Computed values

HgLu3N (Pm-3m, cubic) by r²SCAN -> percentage of solar radiation absorbed by an opaque slab 55 %, daylight transmittance of a 10 nm film 21 %, average interband ε₂ between 800 and 2500 nm 14
Fe4ZnCu3O12 (Im-3, cubic) by r²SCAN+U -> percentage of solar radiation absorbed by an opaque slab 68 %, daylight transmittance of a 10 nm film 56 %, average interband ε₂ between 800 and 2500 nm 11
Ca2SrSiO (P4/mmm, tetragonal) by r²SCAN -> percentage of solar radiation absorbed by an opaque slab 66 %, daylight transmittance of a 10 nm film 43 %, spectral width of the indefinite-permittivity range 0.00 eV, average interband ε₂ between 800 and 2500 nm 6.8
TaInSe4 (C2/m, monoclinic) by r²SCAN+rVV10 -> percentage of solar radiation absorbed by an opaque slab 60 %, daylight transmittance of a 10 nm film 36 %, spectral width of the indefinite-permittivity range 0.00 eV, average interband ε₂ between 800 and 2500 nm 8.6
Mn2CaGe2 (I4/mmm, tetragonal) by r²SCAN -> percentage of solar radiation absorbed by an opaque slab 55 %, daylight transmittance of a 10 nm film 20 %, spectral width of the indefinite-permittivity range 0.00 eV, average interband ε₂ between 800 and 2500 nm 12
hexagonal diamond Sn (P63/mmc, hexagonal) by r²SCAN -> percentage of solar radiation absorbed by an opaque slab 53 %, daylight transmittance of a 10 nm film 19 %, spectral width of the indefinite-permittivity range 0.00 eV, average interband ε₂ between 800 and 2500 nm 5.7
Hf4Se (I-42d) by r²SCAN -> percentage of solar radiation absorbed by an opaque slab 45 %, daylight transmittance of a 10 nm film 20 %, spectral width of the indefinite-permittivity range 0.00 eV, average interband ε₂ between 800 and 2500 nm 37
SnPbSe2 (P4/mmm, tetragonal) by r²SCAN+rVV10 -> percentage of solar radiation absorbed by an opaque slab 47 %, daylight transmittance of a 10 nm film 12 %, spectral width of the indefinite-permittivity range 0.00 eV, average interband ε₂ between 800 and 2500 nm 11
IrRuScSi (F-43m, cubic) by r²SCAN -> percentage of solar radiation absorbed by an opaque slab 50 %, daylight transmittance of a 10 nm film 18 %, average interband ε₂ between 800 and 2500 nm 15
TiAgEuO4 (Pbcm, orthorhombic) by r²SCAN -> percentage of solar radiation absorbed by an opaque slab 83 %, daylight transmittance of a 10 nm film 86 %, spectral width of the indefinite-permittivity range 0.00 eV, average interband ε₂ between 800 and 2500 nm 1.6
Bi3Te2Se (P-3m1, trigonal) by r²SCAN+rVV10 -> percentage of solar radiation absorbed by an opaque slab 41 %, daylight transmittance of a 10 nm film 9 %, spectral width of the indefinite-permittivity range 0.00 eV, average interband ε₂ between 800 and 2500 nm 22
ZnCeGe (P63/mmc, hexagonal) by r²SCAN -> percentage of solar radiation absorbed by an opaque slab 51 %, daylight transmittance of a 10 nm film 24 %, spectral width of the indefinite-permittivity range 0.00 eV, average interband ε₂ between 800 and 2500 nm 20
ZnBa2Ge2 (C2/m, monoclinic) by r²SCAN -> percentage of solar radiation absorbed by an opaque slab 51 %, daylight transmittance of a 10 nm film 20 %, spectral width of the indefinite-permittivity range 0.00 eV, average interband ε₂ between 800 and 2500 nm 13
MgAl2Ge2 (P-3m1) by r²SCAN -> percentage of solar radiation absorbed by an opaque slab 53 %, daylight transmittance of a 10 nm film 18 %, spectral width of the indefinite-permittivity range 0.00 eV, average interband ε₂ between 800 and 2500 nm 0.60
Ag5AtF4 (C2/m, monoclinic) by r²SCAN -> percentage of solar radiation absorbed by an opaque slab 79 %, daylight transmittance of a 10 nm film 75 %, spectral width of the indefinite-permittivity range 0.00 eV, average interband ε₂ between 800 and 2500 nm 1.4